Calculated properties

TlErSnCl6 [P312] / r2SCAN+rVV10 (remark: 4f levels left out) / E above hull 46 meV/atom / theoretical density 4.09 g/cc / ΔEf with SOC -1.829 eV/atom
AcMgSnBr [R-3m] / r2SCAN+rVV10 / E above hull 50 meV/atom / atomisation energy per atom 3.83 eV/atom / theoretical density 5.73 g/cc / ΔEf with SOC -1.171 eV/atom